{"formula": "CsGdHgS3", "sg": "Cmcm, #63", "xc": "r2SCAN+rVV10 shifted to the HSE06 gap", "n(0)": 2.29, "optical dielectric constant": 5.24, "refractive index at 589 nm": 2.42, "static electronic birefringence": 0.185, "birefringence value (Δn) at λ = 589 nm": 0.228, "Abbe value": 13}
{"formula": "Ti2Ni2InBi", "sg": "I-42d", "xc": "r2SCAN shifted to the HSE06 gap + SOC", "n(0)": 4.93, "optical dielectric constant": 24.3, "refractive index at 589 nm": 4.47, "static electronic birefringence": 0.013, "birefringence value (Δn) at λ = 589 nm": 0.169, "photon energy hν at the 1 per micron onset of direct absorption [eV]": 0.89}
{"formula": "SrCO3", "sg": "P21/m, #11", "xc": "r2SCAN shifted to the HSE06 gap", "n(0)": 1.62, "optical dielectric constant": 2.63, "refractive index at 589 nm": 1.63, "static electronic birefringence": 0.167, "birefringence value (Δn) at λ = 589 nm": 0.175, "Abbe value": 69, "experimental value": "SrCO3 (aragonite type, Pnma): refractive index 1.62 (average over the principal directions); SrCO3 (strontianite, Pnma): size of the birefringence 0.148 (at 589 nm, gamma minus alpha)"}
{"formula": "NaLiSn2Br6", "sg": "R3", "xc": "r2SCAN+rVV10 shifted to the HSE06 gap", "n(0)": 2.10, "optical dielectric constant": 4.41, "refractive index at 589 nm": 2.22, "static electronic birefringence": 0.019, "birefringence value (Δn) at λ = 589 nm": 0.027, "Abbe value": 12}
{"formula": "Rb3Ta3O6(BO3)2", "sg": "P-62m, #189", "xc": "r2SCAN shifted to the HSE06 gap", "n(0)": 1.94, "optical dielectric constant": 3.75, "refractive index at 589 nm": 1.98, "static electronic birefringence": 0.027, "birefringence value (Δn) at λ = 589 nm": 0.033, "Abbe value": 30}
{"formula": "K2BaS12O12", "sg": "P2/c, #13", "xc": "r2SCAN shifted to the HSE06 gap", "n(0)": 1.81, "optical dielectric constant": 3.26, "refractive index at 589 nm": 1.85, "static electronic birefringence": 0.134, "birefringence value (Δn) at λ = 589 nm": 0.164, "Abbe value": 24}
{"formula": "ZnFeF5", "sg": "P-1, #2", "xc": "r2SCAN+U shifted to the HSE06 gap", "n(0)": 1.54, "optical dielectric constant": 2.38, "refractive index at 589 nm": 1.56, "static electronic birefringence": 0.051, "birefringence value (Δn) at λ = 589 nm": 0.058, "Abbe value": 40}
{"formula": "Fr2LiCrCl6", "sg": "P-3m1", "xc": "r2SCAN+U+rVV10 shifted to the HSE06 gap", "n(0)": 1.78, "optical dielectric constant": 3.17, "refractive index at 589 nm": 1.81, "static electronic birefringence": 0.007, "birefringence value (Δn) at λ = 589 nm": 0.008, "Abbe value": 33}
{"formula": "Fe3Cr2V(PO4)6", "sg": "P1", "xc": "r2SCAN+U shifted to the HSE06 gap", "n(0)": 1.83, "optical dielectric constant": 3.36, "refractive index at 589 nm": 1.89, "static electronic birefringence": 0.050, "birefringence value (Δn) at λ = 589 nm": 0.063, "photon energy hν at the 1 per micron onset of direct absorption [eV]": 2.49}
{"formula": "ordered Cs0.375Rb0.5K0.125Cl", "sg": "R-3m, #166", "xc": "r2SCAN+rVV10 shifted to the HSE06 gap", "n(0)": 1.56, "optical dielectric constant": 2.43, "refractive index at 589 nm": 1.57, "static electronic birefringence": 0.000, "birefringence value (Δn) at λ = 589 nm": 0.000, "Abbe value": 50}
{"formula": "Ba6Bi3P", "sg": "P21/c, #14", "xc": "r2SCAN shifted to the HSE06 gap + SOC", "n(0)": 3.07, "optical dielectric constant": 9.42, "refractive index at 589 nm": 3.27, "static electronic birefringence": 0.110, "birefringence value (Δn) at λ = 589 nm": 0.199, "photon energy hν at the 1 per micron onset of direct absorption [eV]": 0.93}
{"formula": "ordered Rb1.5K0.5InBr3", "sg": "C2/m, #12", "xc": "r2SCAN+rVV10 shifted to the HSE06 gap", "n(0)": 1.83, "optical dielectric constant": 3.35, "refractive index at 589 nm": 1.89, "static electronic birefringence": 0.009, "birefringence value (Δn) at λ = 589 nm": 0.008, "Abbe value": 17}